[r2SCAN+rVV10, for the best-conducting or the mean polarisation] tetragonal Na2CaHg (P4mm, tetragonal): Epl of the lowest plasmon mode (best-conducting or average polarization) = 6.83 eV
[r2SCAN, for the best-conducting or the mean polarisation] ScZr2Se4 (Cmmm): Epl of the lowest plasmon mode (best-conducting or average polarization) = 19.22 eV
[r2SCAN, for the best-conducting or the mean polarisation] hexagonal Pd2SnPo (P-6m2, hexagonal): Epl of the lowest plasmon mode (best-conducting or average polarization) = 13.75 eV
[r2SCAN, for the best-conducting or the mean polarisation] cubic Pt3CuGa8 (Pm-3m, cubic): Epl of the lowest plasmon mode (best-conducting or average polarization) = 15.01 eV
[r2SCAN, for the best-conducting or the mean polarisation] PtBr2F (Immm): Epl of the lowest plasmon mode (best-conducting or average polarization) = 3.29 eV
[r2SCAN, for the best-conducting or the mean polarisation] cubic PtZnGe (F-43m, cubic): Epl of the lowest plasmon mode (best-conducting or average polarization) = 15.42 eV
[r2SCAN, for the best-conducting or the mean polarisation] orthorhombic Pd3Ga2Al3Si (Imm2, orthorhombic): Epl of the lowest plasmon mode (best-conducting or average polarization) = 17.00 eV
[r2SCAN+rVV10, for the best-conducting or the mean polarisation] tetragonal Ba2Bi (I4/mmm, tetragonal): Epl of the lowest plasmon mode (best-conducting or average polarization) = 8.97 eV
[r2SCAN+rVV10, for the best-conducting or the mean polarisation] YBiSe (P4/nmm), wavelength: 633, thickness: 10: Epl of the lowest plasmon mode (best-conducting or average polarization) = 16.47 eV
[r2SCAN, for the best-conducting or the mean polarisation] Ba2Ni9B6 (R-3c) (remark: above a zero of ε1 at 1.13 eV that is too damped to count): Epl of the lowest plasmon mode (best-conducting or average polarization) = 17.10 eV
[r2SCAN, for the best-conducting or the mean polarisation] cubic CaDyS2 (Fd-3m, cubic): Epl of the lowest plasmon mode (best-conducting or average polarization) = 2.21 eV
[r2SCAN, for the best-conducting or the mean polarisation] trigonal Y3TcRu2 (P-3m1, trigonal): Epl of the lowest plasmon mode (best-conducting or average polarization) = 11.62 eV
[r2SCAN, for the best-conducting or the mean polarisation] tetragonal CaAl4 (I4/mmm, tetragonal), wavelength: 260, thickness: 10 (remark: above a zero of ε1 at 1.46 eV that is too damped to count): Epl of the lowest plasmon mode (best-conducting or average polarization) = 13.48 eV
[r2SCAN+rVV10, for the best-conducting or the mean polarisation] rhombohedral Y3SeI2 (R-3m, rhombohedral): Epl of the lowest plasmon mode (best-conducting or average polarization) = 16.56 eV
[r2SCAN, for the best-conducting or the mean polarisation] hexagonal LuCuSi (P63/mmc, hexagonal) (remark: above a zero of ε1 at 0.64 eV that is too damped to count): Epl of the lowest plasmon mode (best-conducting or average polarization) = 16.18 eV
[r2SCAN, for the best-conducting or the mean polarisation] orthorhombic MgWB4 (Cmmm, orthorhombic): Epl of the lowest plasmon mode (best-conducting or average polarization) = 22.12 eV
[r2SCAN+rVV10, for the best-conducting or the mean polarisation] PdNb2Te6 (C2/m): Epl of the lowest plasmon mode (best-conducting or average polarization) = 18.07 eV
[PBE, for the best-conducting or the mean polarisation] SrCdAl (Imma), wavelength: 300, thickness: 10: Epl of the lowest plasmon mode (best-conducting or average polarization) = 10.22 eV
[PBEsol, for the best-conducting or the mean polarisation] cubic Mg3Ge (Fm-3m, cubic), wavelength: 250, thickness: 10: Epl of the lowest plasmon mode (best-conducting or average polarization) = 12.71 eV
[PBEsol, for the best-conducting or the mean polarisation] monoclinic Li2Sc3O5 (C2/m, monoclinic), wavelength: 633, thickness: 200: Epl of the lowest plasmon mode (best-conducting or average polarization) = 2.05 eV, threshold energy for interband transitions to give ε″ = 1 (most conductive or averaged polarisation) = 4.83 eV
[r2SCAN+rVV10, for the best-conducting or the mean polarisation] trigonal In4Sn (P-3m1, trigonal): Epl of the lowest plasmon mode (best-conducting or average polarization) = 11.61 eV
[r2SCAN, for the best-conducting or the mean polarisation] tetragonal Ca5Zn4Ga (P4/mmm, tetragonal): Epl of the lowest plasmon mode (best-conducting or average polarization) = 11.45 eV
[r2SCAN+rVV10, for the best-conducting or the mean polarisation] C15 YPt2: Epl of the lowest plasmon mode (best-conducting or average polarization) = 12.17 eV
[r2SCAN, for the best-conducting or the mean polarisation] KCaRh4As4 (Cmmm) (remark: above a zero of ε1 at 1.23 eV that is too damped to count): Epl of the lowest plasmon mode (best-conducting or average polarization) = 15.23 eV
[r2SCAN, for the best-conducting or the mean polarisation] NaW2O6 (P4/mmm): Epl of the lowest plasmon mode (best-conducting or average polarization) = 2.03 eV
[r2SCAN, for the best-conducting or the mean polarisation] tetragonal SrMgHg2 (P4/mmm, tetragonal): Epl of the lowest plasmon mode (best-conducting or average polarization) = 7.30 eV
[r2SCAN, for the best-conducting or the mean polarisation] Sc2Ni3Si (P63/mmc) (remark: above a zero of ε1 at 2.09 eV that is too damped to count): Epl of the lowest plasmon mode (best-conducting or average polarization) = 15.83 eV
[r2SCAN+rVV10, for the best-conducting or the mean polarisation] monoclinic Zr4N5 (C2/m, monoclinic): Epl of the lowest plasmon mode (best-conducting or average polarization) = 14.97 eV
[r2SCAN, for the best-conducting or the mean polarisation] tetragonal YPd2Si2 (I4/mmm, tetragonal): Epl of the lowest plasmon mode (best-conducting or average polarization) = 15.98 eV
[r2SCAN, for the best-conducting or the mean polarisation] tetragonal BaBi2Sb (P42/mmc, tetragonal): Epl of the lowest plasmon mode (best-conducting or average polarization) = 9.86 eV
[r2SCAN, for the best-conducting or the mean polarisation] MgIn2 (I41/amd): Epl of the lowest plasmon mode (best-conducting or average polarization) = 11.53 eV
[PBEsol, for the best-conducting or the mean polarisation] tetragonal Li2Hg3 (P4/mbm, tetragonal), wavelength: 300, thickness: 10: Epl of the lowest plasmon mode (best-conducting or average polarization) = 6.89 eV